Computed values

Within r2SCAN, SrLa$_{5}$N$_{6}$ (C2/m) is found to have an electrons per atom (filled shells, La 5d) of 1.6, a band centre from the Fermi level (filled shells, La 5d) of -1.56 eV, an electrons per atom (filled shells, La 4f) of 0.2, a band centre from the Fermi level (filled shells, La 4f) of -0.80 eV, an electrons per atom (filled shells, N 2p) of 4.0 and a band centre from the Fermi level (filled shells, N 2p) of -0.97 eV.

Within r²SCAN+rVV10, Rb$_{2}$LaInBr$_{6}$ (P2$_{1}$/c) is found to have an electrons per atom (filled shells, Rb 4p) of 6.0, a band centre from the valence band top (filled shells, Rb 4p) of -10.19 eV, an electrons per atom (filled shells, La 5d) of 1.6, an electrons per atom (filled shells, La 4f) of 0.2, a band centre from the valence band top (filled shells, La 4f) of -1.84 eV and an electrons per atom (filled shells, In 5s) of 1.9.

ScVO4 (P2/c) was studied in r2SCAN, where its electrons per atom (filled shells, Sc 3d) equals 1.1, its band centre from the valence band top (filled shells, Sc 3d) equals -2.98 eV, its electrons per atom (filled shells, V 3d) equals 2.8, its band centre from the valence band top (filled shells, V 3d) equals -3.66 eV, its electrons per atom (filled shells, O 2p) equals 4.8 and its band centre from the valence band top (filled shells, O 2p) equals -2.57 eV.

Within r2SCAN, AgTiF5 (Immm) is found to have an electrons per atom (filled shells, Ag 4d) of 9.9, a band centre from the valence band top (filled shells, Ag 4d) of -0.75 eV, an electrons per atom (filled shells, Ti 3d) of 1.7, a band centre from the valence band top (filled shells, Ti 3d) of -5.58 eV, an electrons per atom (filled shells, F 2p) of 5.5 and a band centre from the valence band top (filled shells, F 2p) of -4.53 eV.

Within r2SCAN, stannite copper zinc germanium selenide is found to have an electrons per atom (filled shells, Cu 3d) of 9.8, a band centre from the valence band top (filled shells, Cu 3d) of -2.08 eV, an electrons per atom (filled shells, Zn 3d) of 10, a band centre from the valence band top (filled shells, Zn 3d) of -7.54 eV, an electrons per atom (filled shells, Ge 4s) of 1.4 and a band centre from the valence band top (filled shells, Ge 4s) of -10.21 eV.

Within r²SCAN+rVV10, C$_{8}$H$_{9}$NO$_{3}$ (P2$_{1}$) is found to have an electrons per atom (filled shells, C 2p) of 2.6, a band centre from the valence band top (filled shells, C 2p) of -5.16 eV, an electrons per atom (filled shells, H 1s) of 0.6, a band centre from the valence band top (filled shells, H 1s) of -5.90 eV, an electrons per atom (filled shells, O 2p) of 4.7 and a band centre from the valence band top (filled shells, O 2p) of -3.92 eV.

Hf$_{4}$Ni$_{15}$Ga (P4/mmm) was studied in r2SCAN, where its electrons per atom (filled shells, Hf 5d) equals 3.3, its band centre from the Fermi level (filled shells, Hf 5d) equals -3.37 eV, its electrons per atom (filled shells, Ni 3d) equals 8.9, its band centre from the Fermi level (filled shells, Ni 3d) equals -2.10 eV, its electrons per atom (filled shells, Ga 4s) equals 1.3 and its band centre from the Fermi level (filled shells, Ga 4s) equals -7.44 eV.

Tl$_{5}$InI$_{6}$ (C2/m) was studied in r²SCAN+rVV10, where its electrons per atom (filled shells, I 5p) equals 5.2 and its band centre from the valence band top (filled shells, I 5p) equals -2.09 eV.